DFT results

We ran SevenNet-l3i5 (machine-learned potential) on Cr substituting for Ru in RuIr3 (P63/mmc) (1 in 6) and found that its substitutional energy is -0.76 eV. When Sb substituting for Se (next to 3 Cd and 1 Mg) in MgCd6ZnSe8 (P-42m) (1 in 16) is calculated with LDA (remark: doubtful: it includes the strain energy of another functional's geometry), the substitutional energy is 2.25 eV. We ran r2SCAN+rVV10+SOC on W_Ta in TaNb₅As₂P₄ (P1) (1 in 4) (remark: doubtful: it includes the strain energy of another functional's geometry) and found that its substitutional energy is 1.23 eV. When Ag_Cd in CdSnAsSb (Cc) (1 in 8) is calculated with TM (remark: doubtful: it includes the strain energy of another functional's geometry), the substitutional energy is 0.85 eV. When Pd_Cr in cubic Laves phase NbCr₂ (1 in 16) is calculated with PET-OMat-S (machine-learned potential), the substitutional energy is 0.38 eV. When Se substituting for Te (site 2 of 2) in RhPd3Te6 (R3) (1 in 18) is calculated with PET-OMat-S (machine-learned potential) (remark: doubtful: it relaxed to a cell whose proportions differ from the given one's by over 8%), the substitutional energy is 0.13 eV. We ran PET-OMat-S (machine-learned potential) on Sb_Te (site 1 of 2) in Zn₃SSeTe (Pm) (1 in 4) and found that its substitutional energy is 1.45 eV. We ran AM05 on Al_Si (next to 3 Ge and 1 Si) in ordered Si₀.₅Ge₀.₅ (Cm) (1 in 18) (remark: doubtful: it includes the strain energy of another functional's geometry) and found that its substitutional energy is 0.69 eV. When Ni_Co in Fe₂Co (P-3m1) (1 in 9) is calculated with MACE-MPA-0 (machine-learned potential), the substitutional energy is 0.24 eV. We ran MACE-MPA-0 (machine-learned potential) on Cr_Ga in chalcopyrite CuGaTe₂ (1 in 10) and found that its substitutional energy is 1.23 eV. We ran PBEsol on Be_Si in beta-MoSi₂ (1 in 18) and found that its substitutional energy is 0.13 eV. We ran PBEsol on Sn_Sb in Ba₂NiSbO₆ (Fm-3m) (1 in 4) and found that its substitutional energy is 0.40 eV. When Au substituting for Pt in Zr2PtNi2 (P4/mbm) (1 in 6) is calculated with r²SCAN, the substitutional energy is 0.75 eV. When N_C (next to 4 Si) in ordered Ge₀.₅Si₂.₅C (P3m1) (1 in 8) is calculated with HSE06 (remark: doubtful: it includes the strain energy of another functional's geometry), the substitutional energy is 0.17 eV. When Y_Te in alpha-TeO₂ (P4₁2₁2) (1 in 8) is calculated with rev-vdW-DF2 (remark: doubtful: it includes the strain energy of another functional's geometry), the substitutional energy is -6.29 eV. When Pb substituting for Ga in a sheet of In3GaSe3S (1 in 4) is calculated with WC (remark: doubtful: it includes the strain energy of another functional's geometry), the substitutional energy is 1.30 eV.